Simulation summary

compound & space group & case & functional & result & experiment \\
\hline
BGa2P3 & P3m1 & - & GGA-PBE & minimum optical phonon frequency ω_min at the Γ point (imaginary modes negative) 73.63 cm⁻¹ & - \\
A15 V3Sn & Pm-3n & - & r²SCAN & minimum optical phonon frequency ω_min at the Γ point (imaginary modes negative) 93.85 cm⁻¹ & - \\
hcp elemental silver & - & - & PET-OMat-S (machine-learned potential) & minimum optical phonon frequency ω_min at the Γ point (imaginary modes negative) 65.78 cm⁻¹ & - \\
Li2CN2 (lithium carbodiimide) & I4/mmm & - & GGA-PBEsol & minimum optical phonon frequency ω_min at the Γ point (imaginary modes negative) 285.5 cm⁻¹; κ_lat ⊥ c at 300 K 16.61 W/(m·K) & - \\
Ag2AuIn & P3m1 & - & GGA-PBEsol & minimum optical phonon frequency ω_min at the Γ point (imaginary modes negative) 50.09 cm⁻¹; basal-plane resistivity due to electron-phonon scattering at 300 K 7.910 μΩ cm; c-axis electron-phonon resistivity at 300 K 5.747 μΩ cm; electron-phonon coupling parameter 0.272; mean free path le of conduction electrons at 300 K 19.70 nm & - \\
BrKO3 & R3m & +3.6% biaxial strain in the (0001) plane & GGA-PBEsol & minimum optical phonon frequency ω_min at the Γ point (imaginary modes negative) 81.24 cm⁻¹ & - \\
gamma-TiAl & P4/mmm & at 15 GPa & r²SCAN & minimum optical phonon frequency ω_min at the Γ point (imaginary modes negative) 316.9 cm⁻¹; basal-plane resistivity due to electron-phonon scattering at 300 K 11.88 μΩ cm; c-axis electron-phonon resistivity at 300 K 21.50 μΩ cm; electron-phonon coupling parameter 0.382; mean free path le of conduction electrons at 300 K 6.971 nm & TiAl (phase not stated) at ambient pressure: resistivity 48.5 μΩ cm (fused sample) \\
half-Heusler ZrNiSn & F-43m & - & GGA-PBEsol & minimum optical phonon frequency ω_min at the Γ point (imaginary modes negative) 198.9 cm⁻¹; mean phonon thermal conductivity κph at a temperature of 300 K 16.91 W/(m·K); average lattice thermal conductivity of the isotopically pure crystal at 300 K 18.50 W/(m·K) & thermal conductivity 10 W/(m K) (half-Heusler, lattice part, approximate) \\